We ran r2SCAN+SOC on Ag₇Sn in Fm3̄m, #225 and found that its unit cell volume (Z = 4) is 574.7 Å³ and its volume per atom is 17.96 Å³. When MgZr₃Ir₂NiIn₂ in Amm2, #38 is calculated with SOGGA, the volume of the conventional unit cell is 321.0 Å³ and the number of formula units Z is 2. When In₃Al₃N₂As₄ in P3m1, #156 is calculated with MACE-MPA-0 (machine-learned potential), the unit cell volume is 257.8 Å³ and the number of formula units Z is 1. When Ag₃Zn in Pm3̄m, #221 is calculated with optB88-vdW, the cell volume V is 67.75 Å³ and the number of formula units Z is 1. When Rb₃AsTe₄ in I4̄3m, #217 is calculated with r2SCAN+rVV10, the conventional cell volume (Z = 2) is 648.8 Å³ and the volume per atom is 40.55 Å³. We ran r2SCAN+rVV10 on Zn₅TeSe₄ in I4̄m2, #119 and found that its volume of the unit cell is 470.2 Å³ and its number of formula units Z is 2. When rubidium bromide (RbBr) in R3m, #160 is calculated with r2SCAN+D3(BJ)-ATM, the unit cell volume (hexagonal axes, Z = 6) is 487.3 Å³. When SrAu₆Si in R3̄m, #166 is calculated with r²SCAN, the cell volume (hexagonal axes) is 517.4 Å³ and the number of atoms in the cell is 24. We ran r²SCAN on La₂Al₄O₉ in Pbam, #55 and found that its unit cell volume (30 atoms) is 363.3 Å³ and its volume per atom is 12.11 Å³. We ran SevenNet-l3i5 (machine-learned potential) on PbSi₂CGe₂ in Imm2, #44 and found that its volume of the unit cell is 246.2 Å³ and its number of formula units Z is 2. We ran r2SCAN+U on Ba₂TiReO₆ in Cmcm, #63 and found that its cell volume V (40 atoms) is 518.4 Å³ and its volume per atom is 12.96 Å³. When TaS₂Br₂ in C2/m, #12 is calculated with r²SCAN, the cell volume is 515.2 Å³ and the number of formula units Z is 4.